Computed values

D023 TiAl3 (I4/mmm) by DFT-PBE → unit-cell volume (16 atoms) 253.3 Å³
Zn4As (Pm-3m) by vdW-DF2 → cell volume 163.1 Å³, number of formula units Z 1
hexagonal Dy-Pt-In compound DyPt₄In₄ (P6₃/mmc) by DFT (r2SCAN) → volume of the unit cell (Z = 2) 361.4 Å³, volume per atom 20.08 Å³
hexagonal diamond Sn (P63/mmc) by DFT-PBE → unit-cell volume (4 atoms) 146.9 Å³
Ga2Ge2Te (I41/amd) by DFT (r2SCAN) → cell volume V 516.8 Å³, number of formula units Z 4
orthorhombic Ba₄P₂O (Cmce) by DFT (r2SCAN) → unit cell volume 893.4 Å³, number of formula units Z 4
cubic NaBaZrNbO₆ (F4̄3m) by DFT-PBEsol → volume of the conventional unit cell (40 atoms) 540.4 Å³
cubic Pd-In compound Pd₃In (Pm3̄m) by mBEEF → unit cell volume (4 atoms) 63.22 Å³
M-fergusonite LuNbO₄ by DFT-PBEsol → conventional cell volume 281.4 Å³, number of formula units Z 4
wurtsalt ZnZrN₂ by r2SCAN+rVV10 → volume of the unit cell (4 atoms) 48.88 Å³
cubic LiTl₂AlF₆ (lithium thallium aluminum fluoride) (Fm3̄m) by DFT (r2SCAN) → unit cell volume 539.6 Å³, number of formula units Z 4, volume per atom 13.49 Å³
CuBe3S4 (P-4m2) by r2SCANh → unit cell volume 120.4 Å³, number of atoms in the cell 8, volume per atom 15.05 Å³
orthorhombic Sc₃Zn₄Si₄ (scandium zinc silicide) (Immm) by DFT (r2SCAN) → cell volume (22 atoms) 357.9 Å³
tetragonal Ta-Ti-Nb compound TaTi₂Nb₁₂ (I4/m) by DFT-PBEsol → cell volume V 521.1 Å³, number of atoms in the cell 30
monoclinic NaSe (sodium selenide) (C2/m) by PET-OMAD-S (machine-learned potential) → cell volume V 191.6 Å³, number of atoms in the cell 8
monoclinic Li₃LuCl₆ (lithium lutetium chloride) (C2) by DFT (r2SCAN) → unit cell volume 434.4 Å³, number of atoms in the cell 20, volume per atom 21.72 Å³